| formula | space group | system | method | remark | result |
|---|---|---|---|---|---|
| alpha-Al2O3 | R-3c | Ge on Al's site next to Ti on Al's site | r2SCAN | - | binding energy for (Ge(Al)–Ti(Al))^{••} from Ge(Al)^{•} + Ti(Al)^{•} (positive if bound) -0.36 eV; binding energy for (Ge(Al)–Ti(Al))^{•} from Ge(Al)^{•} + Ti(Al)^{×} (positive if bound) 0.10 eV; binding energy for (Ge(Al)–Ti(Al))′ from Ge(Al)′ + Ti(Al)^{×} (positive if bound) 0.26 eV; binding energy for (Ge(Al)–Ti(Al))′′ from Ge(Al)′ + Ti(Al)′ (positive if bound) -0.20 eV |
| hexagonal Ti2AlC(0001)/trigonal Te(10-10) | - | - | r2SCAN+rVV10 with HSE06 band edges | this method failed a lab check: a barrier's change between two metals on one substrate | barrier height ΦBn 0.313 eV; barrier height ΦBp 0.0987 eV |
| C16H14N2S3 | No. 2 | - | r2SCAN + spin-orbit coupling | - | spin splitting ΔEVB 0.00 meV; coefficient α of the SOC-induced valence-band spin splitting 0.00 eV Å; conduction-band spin splitting 0.00 meV; spin-splitting parameter α of the conduction band 0.00 eV Å |
| C12H16Cl2MnN2O3 | No. 2 | - | r2SCAN+rVV10 | - | magnetic moment per atom 0.00 μB per atom |
| potassium copper chloride K2CuCl3 | No. 62 | - | r2SCAN+rVV10 | - | K-projected mean phonon frequency 120 cm-1; Cu-projected mean phonon frequency 94 cm-1; Cl-projected mean phonon frequency 153 cm-1 |
| LaAu2Ge2 | I4/mmm | - | r2SCAN | - | E_form -0.64 eV per atom |
| LaNi4Sn6 intermetallic | No. 42 | - | r2SCAN | - | ε2 at 0.5 eV excluding the intraband (Drude) term 100; ε2 at 0.75 eV excluding the intraband (Drude) term 62; ε2 at 1 eV excluding the intraband (Drude) term 35; ε2 at 1.25 eV excluding the intraband (Drude) term 24; ε2 at 1.5 eV excluding the intraband (Drude) term 21; ε2 at 2 eV excluding the intraband (Drude) term 21 |
| CsTlSiS3 | No. 2 | - | r2SCAN+rVV10 | - | electron density-of-states effective mass 1.8 m_0; CB effective density of states at 300 K 6.1e+19 cm⁻³; energy offset of the second conduction band from the first 0.79 eV; effective hole mass 1.4 m_0; hole density-of-states effective mass 1.4 m_0; Nv at 300 K 4.2e+19 cm⁻³ |